Simulation summary

compound	space group	theory	remark	total spin moment per formula unit [μB]
V<sub>2</sub>Rh<sub>5</sub>Ga	Pbam	r²SCAN	-	0.00
Li2Mn2AlP3	Imm2	r2SCAN+rVV10	-	0.00
EuGd2O4	Cmcm	GGA-PBE	-	7.08
MgTlBi	P4/nmm	r2SCAN+rVV10	-	0.00
Na<sub>3</sub>AgGaVO<sub>4</sub>	R3m	r²SCAN	-	0.00
LuFe<sub>10</sub>Si<sub>2</sub>	Immm	r²SCAN	-	24.00
LaPt<sub>2</sub>Al	P6<sub>3</sub>/mmc	r²SCAN	-	0.00
KCuTe	P6<sub>3</sub>/mmc	r²SCAN	-	0.00
Nd<sub>2</sub>IrAg	P2<sub>1</sub>/m	GGA-PBEsol	4f moments left out	0.00
CuMgN	I4/mmm	HSE	-	0.00
HfFe<sub>6</sub>Al<sub>6</sub>	Immm	r²SCAN	-	11.84
MnNi<sub>6</sub>In	P4/mmm	r²SCAN	-	6.52